First-principles data

* PtPd₆Mg (P4/mmm): DFT (r2SCAN) Re(ε) at 633 nm -14, imaginary dielectric function ε2(633 nm) 18
* NiV₆Ge (Pm3̄): DFT (r2SCAN) Re(ε) at 633 nm -11, imaginary dielectric function ε2(633 nm) 33
* In₂PtRh (P4/mmm): DFT (r2SCAN) Re(ε) at 633 nm 2.3, imaginary dielectric function ε2(633 nm) 11
* Al₄Ga₂Sc₃ (C2/m): DFT (r2SCAN) Re(ε) at 633 nm -0.63, imaginary dielectric function ε2(633 nm) 21
* InCu₂Ca₂ (C2/c): DFT (r2SCAN) Re(ε) at 633 nm -11, imaginary dielectric function ε2(633 nm) 11
* YMg2Al (P4/mmm): DFT (r2SCAN) Re(ε) at 633 nm 0.30, imaginary dielectric function ε2(633 nm) 18
* Pd2Zn13 (C2/m): DFT (r2SCAN) Re(ε) at 633 nm -15, imaginary dielectric function ε2(633 nm) 25
* AuMg₂ (P6̄2m): DFT (r2SCAN) Re(ε) at 633 nm -22, imaginary dielectric function ε2(633 nm) 17
* Sn₄AgIr₃Ca₂ (P4̄m2): DFT (r2SCAN) Re(ε) at 633 nm -7.2, imaginary dielectric function ε2(633 nm) 9.2
* V6SiC4 (Cmcm): DFT (r2SCAN) Re(ε) at 633 nm 0.10, imaginary dielectric function ε2(633 nm) 19
* PdAg5Au4 (P4/mmm): DFT (r2SCAN) Re(ε) at 633 nm -14, imaginary dielectric function ε2(633 nm) 6.4
* AuCu₅La₆ (Immm): DFT (r2SCAN) Re(ε) at 633 nm -1.4, imaginary dielectric function ε2(633 nm) 16